First-principles data

At the r2SCAN with HSE06 band edges level, a V_Si center in Zn2Si2As3P (space group C2, monoclinic) shows an E_ZPL (hole capture, initial charge -2) of 1.00 eV, a lattice relaxation energy for hole capture by the -2 charge state of 0.16 eV, a mean energy of the phonons coupled to hole capture by a centre of charge -2 of 18 meV, a lower limit on the Huang–Rhys factor for hole capture by a center of charge -2 of 8.9, a classical barrier ΔEb for non-radiative hole capture in the -2 charge state of 1.08 eV and a vertical emission energy for radiative hole capture by the -2 state of 0.84 eV.
At the r2SCAN with HSE06 band edges level, a S_O center in κ-aluminum oxide (site at 0.02 0.82 0.13, multiplicity 4, Wyckoff letter a) (remark: further charges may be stable) shows a ZPL of the conduction-band-to-defect transition (initial charge state +1) of 5.15 eV, an E_rel (e⁻ capture at q = +1) of 1.46 eV, a mean energy of the phonons coupled to electron capture by a center of charge +1 of 71 meV, a Huang–Rhys factor S (lower bound, electron capture, q = +1) of 20.6, a classical activation energy for non-radiative electron capture by a centre of charge +1 of 2.33 eV and a PL peak position for radiative electron capture by the +1 charge state of 3.69 eV.
At the r2SCAN+rVV10 with HSE06 band edges level, a Si_Al center in AgCuAl2Te4 (space group I-4, tetragonal) (Wyckoff position 2b at (0, 0, 0.5)) (remark: further charges may be stable) shows an E_ZPL (hole capture, initial charge -1) of 1.32 eV, a lattice relaxation energy for hole capture by the -1 charge state of 0.71 eV, a vertical emission energy for radiative hole capture by the -1 state of 0.61 eV and a FWHM at 300 K of the luminescence from hole capture by a centre of charge -1 of 0.45 eV.
At the r2SCAN with HSE06 band edges level, a V_Zr center in K2Zr(BO3)2 (space group R-3m, rhombohedral) shows a ZPL of the conduction-band-to-defect transition (initial charge state -3) of 2.37 eV, an E_rel (e⁻ capture at q = -3) of 1.33 eV, a mean energy of the phonons coupled to electron capture by a center of charge -3 of 98 meV, a classical activation energy for non-radiative electron capture by a centre of charge -3 of 0.20 eV, a PL peak position for radiative electron capture by the -3 charge state of 1.04 eV and an emission FWHM at 300 K for electron capture in charge state -3 of 0.87 eV.
According to hybrid DFT (HSE06), C on N's site in Si2ON2 (space group Cmc21) has a ZPL of the conduction-band-to-defect transition (initial charge state 0) of 3.89 eV, an E_rel (e⁻ capture at q = 0) of 1.03 eV, a mean energy of the phonons coupled to electron capture by a center of charge 0 of 99 meV, a Huang–Rhys factor S (lower bound, electron capture, q = 0) of 10.4, a classical activation energy for non-radiative electron capture by a centre of charge 0 of 1.99 eV and a PL peak position for radiative electron capture by the 0 charge state of 2.86 eV.
At the r2SCAN+rVV10 with HSE06 band edges level, a F_O center in C11H13ClN2O2 (space group P21, monoclinic) (site at 0.41 0.21 0.93, multiplicity 2, Wyckoff letter a) shows a ZPL of the conduction-band-to-defect transition (initial charge state +1) of 2.98 eV.
At the r2SCAN with HSE06 band edges level, a H_i center in P2Te2O9 (space group Cc, monoclinic) shows an E_ZPL (hole capture, initial charge -1) of 3.21 eV, a lattice relaxation energy for hole capture by the -1 charge state of 1.97 eV, a vertical emission energy for radiative hole capture by the -1 state of 1.24 eV and a FWHM at 300 K of the luminescence from hole capture by a centre of charge -1 of 0.84 eV.
According to r2SCAN with HSE06 band edges, F on S's site in KBi2CuS4 (space group Cmc21) (site 4a at 0 0.43 0.01) has an E_ZPL (hole capture, initial charge -3) of 1.17 eV, a lattice relaxation energy for hole capture by the -3 charge state of 0.47 eV, a mean energy of the phonons coupled to hole capture by a centre of charge -3 of 18 meV, a lower limit on the Huang–Rhys factor for hole capture by a center of charge -3 of 26.2, a classical barrier ΔEb for non-radiative hole capture in the -3 charge state of 0.25 eV and a vertical emission energy for radiative hole capture by the -3 state of 0.69 eV.